First-principles data

Pd6Ge2Si in P-62m, No. 189; r2SCAN; colour CIELAB (L*) 79; colour CIELAB (a*) -4; colour CIELAB (b*) -1; colour CIELAB (C*) 4
LaTh3Co2C4H2 in C2; r2SCAN; density 9.24 g/cm³; energy above competing phases 119 meV/atom; cohesive energy 5.86 eV/atom; states at Fermi level 0.19 per eV per atom